{"compound": "copper(II) metasilicate (CuSiO3)", "space_group": "Pmma, orthorhombic", "system": "neutral Si monovacancy (V_Si), Si-rich growth conditions", "method": "r2SCAN+rVV10", "E_form [eV]": 11.04}
{"compound": "B4 magnesium selenide", "system": "neutral Mg monovacancy (V_Mg), Mg-rich growth conditions", "method": "r2SCAN+rVV10", "E_form [eV]": 5.76}
{"compound": "CaMg2As2", "space_group": "P-3m1", "system": "neutral Ca vacancy, Ca-rich", "method": "DFT (r2SCAN)", "E_form [eV]": 4.96}
{"compound": "ordered Sn0.3Ge0.3Si0.4", "space_group": "Cm, monoclinic", "system": "neutral Ge self-interstitial (Ge_i), supercell size: 30 atoms, reference: pure elements", "method": "SCAN", "remark": "doubtful: it includes the strain energy of another functional's geometry", "E_form [eV]": 3.24}
{"compound": "Pb4CdS5", "space_group": "Immm, orthorhombic", "system": "neutral Pb self-interstitial (Pb_i), supercell size: 30 atoms, reference: pure elements", "method": "hybrid DFT (HSE06)", "remark": "doubtful: it includes the strain energy of another functional's geometry", "E_form [eV]": 2.25}
{"compound": "Sr2Au", "space_group": "I4/mcm", "system": "neutral Sr-on-Au antisite, 24-atom cell, Au-rich", "method": "PET-OMat-S (machine-learned potential)", "E_form [eV]": 3.47}
{"compound": "IrPdZnSn", "space_group": "I-4m2, tetragonal", "system": "neutral Ir monovacancy (V_Ir), supercell size: 32 atoms, reference: pure elements", "method": "DFT (LDA)", "remark": "doubtful: it includes the strain energy of another functional's geometry", "E_form [eV]": 0.89}
{"compound": "Bi3AsTe6", "space_group": "R3m, rhombohedral", "system": "neutral As monovacancy (V_As), As-rich growth conditions", "method": "r2SCAN+rVV10", "E_form [eV]": 1.12}
{"compound": "Fe3Al2Si4", "space_group": "Cmcm, orthorhombic", "system": "neutral Si monovacancy (V_Si), 4c site (0, 0.95, 0.25), under Si-rich conditions", "method": "DFT (r2SCAN)", "E_form [eV]": 1.18}
{"compound": "BaSr3Pd", "space_group": "I4mm", "system": "neutral Ba interstitial, 25-atom cell, from the pure elements", "method": "r2SCAN+SOC", "remark": "doubtful: it includes the strain energy of another functional's geometry", "E_form [eV]": 1.57}
{"compound": "Ca2Zn3Ga4Al", "space_group": "P-4m2", "system": "neutral Zn-on-Ga antisite (site 2 of 3), 40-atom cell, from the pure elements", "method": "r2SCAN+SOC", "remark": "doubtful: it includes the strain energy of another functional's geometry", "E_form [eV]": 0.22}
{"compound": "ordered Cd0.2Zn0.8O", "space_group": "I-4m2, tetragonal", "system": "neutral O monovacancy (V_O), O-rich growth conditions", "method": "DFT (r2SCAN)", "E_form [eV]": 3.02}
{"compound": "Sr2BN2F", "space_group": "Pnma, orthorhombic", "system": "neutral Sr monovacancy (V_Sr), 4c site (0.18, 0.25, 0.52), under Sr-rich conditions", "method": "DFT (r2SCAN)", "E_form [eV]": 6.65}
{"compound": "HfZrTiPdNi3As4", "space_group": "P1, triclinic", "system": "neutral As self-interstitial (As_i), supercell size: 33 atoms, reference: pure elements", "method": "TM", "remark": "doubtful: it includes the strain energy of another functional's geometry", "E_form [eV]": 1.26}
{"compound": "Cd3Zn3S4Te2", "space_group": "Cm, monoclinic", "system": "neutral Zn monovacancy (V_Zn) (site 1 of 3), supercell size: 36 atoms, reference: pure elements", "method": "DFT (r2SCAN)", "E_form [eV]": 2.02}
{"compound": "Li3Cd6In3Te4Se8", "space_group": "P-4", "system": "neutral Cd vacancy, Cd-rich", "method": "r2SCAN+rVV10", "E_form [eV]": 3.50}
{"compound": "ScSb3S6", "space_group": "P21/m, monoclinic", "system": "neutral S monovacancy (V_S), lattice site 2e, (x, y, z) = (0.11, 0.25, 0.43), at the S-rich chemical potential", "method": "r2SCAN+rVV10", "E_form [eV]": 1.50}
{"compound": "C3N", "space_group": "Cmmm, orthorhombic", "system": "neutral N monovacancy (V_N), 32-atom host supercell, C-rich regime", "method": "HSE06+D3(BJ)", "remark": "doubtful: it includes the strain energy of another functional's geometry", "E_form [eV]": 4.84}
{"compound": "CaScHfN3", "space_group": "P3112", "system": "neutral N vacancy, N-rich", "method": "DFT (r2SCAN)", "E_form [eV]": 3.33}
{"compound": "indium(III) borate (InBO3)", "space_group": "R3, rhombohedral", "system": "neutral O monovacancy (V_O), O-rich growth conditions", "method": "DFT (r2SCAN)", "E_form [eV]": 5.35}
{"compound": "Hf2Mo3Cr", "space_group": "R-3m, rhombohedral", "system": "neutral Mo-on-Cr antisite (Mo_Cr), supercell size: 24 atoms, reference: pure elements", "method": "DFT (r2SCAN)", "E_form [eV]": -0.44}
{"compound": "AgMg2InSe4", "space_group": "I-42m", "system": "neutral Mg vacancy, Mg-rich", "method": "r2SCAN+rVV10", "E_form [eV]": 5.04}
{"compound": "Nb6WPt", "space_group": "I4/mmm, tetragonal", "system": "neutral Nb-on-Pt antisite (Nb_Pt), supercell size: 32 atoms, reference: pure elements", "method": "DFT (PBEsol)", "E_form [eV]": 0.63}
{"compound": "SrZnPF", "space_group": "P4/nmm, tetragonal", "system": "neutral P monovacancy (V_P), P-rich growth conditions", "method": "DFT (r2SCAN)", "E_form [eV]": 2.85}